Calculations on Zn$_7$Be$_8$RuS$_{16}$ (space group P1) with r2SCAN (remark: the magnetic order is undecided) yield a largest site-resolved magnetic moment of 1.08 μB, a saturation magnetisation μ_0M_s of 0.04 T and an E(lowest non-FM order) − E(FM) of -2 meV per magnetic atom.
With r2SCAN with HSE06 band edges, we obtain for a thulium substitutional on calcium in Ca$_3$Zn$_3$Te$_2$O$_{12}$ (space group Ia$\bar{3}$d) (in the growth that favours it most) a defect formation enthalpy with the Fermi energy at midgap of -0.55 eV.
Calculations on Zn$_3$In$_3$Ga$_8$ (space group Immm) with r2SCAN yield a plasma frequency of 6.89 eV, a square root of the mean-square Fermi velocity of 9.70 ×10⁵ m/s, a ρ$_{0λ}$ product of 10.9 ×10⁻¹⁶ Ω m², a minimum unscreened plasma frequency of 6.28 eV, a largest principal plasma frequency of 7.90 eV and a ρλ product along the best axis of 8.90 ×10⁻¹⁶ Ω m².
With r2SCAN, we obtain for Na4MnN3 (space group C2/c) a V$_{zz}$ at the Mn nucleus of 9.75 ×10²¹ V/m², a (V$_{xx}$ − V$_{yy}$)/V$_{zz}$ at the Mn site of 0.22, a Mn NQCC (absolute value) of 77.8 MHz and a frequency of the uppermost Mn NQR line of 23.1 MHz.
With r2SCAN, we obtain for Ni$_4$Ta$_2$O$_9$ (100) (space group Pbcn) an E$_{vac}$ − E$_{VBM}$ of 5.72 eV.
Calculations on Ag5Au (space group Pmmm) with r2SCAN yield a lowest ω$_{opt}$(Γ) (< 0 if imaginary) of 43.00 cm-1.
Calculations on PtSnSe4 (space group C2/m) (at 300 K) with r2SCAN+rVV10 yield a lattice component of thermal conductivity (κ$_l$) of 16 W/(m K), an isotopically pure κ$_{ph}$ of 17 W/(m K), a lattice thermal conductivity at a grain size of 100 nm of 8.1 W/(m K), a lattice thermal diffusivity of 9.7 mm²/s, an isochoric heat capacity per unit volume of 1.66 MJ/(m³ K) and a heat-capacity-weighted anharmonic linewidth (% of frequency) of 0.59.
Calculations on full-Heusler Fe$_2$NbAl with r2SCAN+SOC (remark: The undoped crystal's own electrons and holes change the coefficient by 10 μV/K or more up to 10¹⁸ per cm³ at 600 K and up to 10²⁰ at 900 K, and the second set's often at heavier doping and lower temperature too. Those values hang on the gap, and on giving electrons and holes the same relaxation time) yield a carrier concentration n = p in the undoped material at 300 K of 4.4e+14 per cm³, a carrier concentration n = p in the undoped material at 600 K of 7.6e+17 per cm³ and a carrier concentration n = p in the undoped material at 900 K of 1.5e+19 per cm³.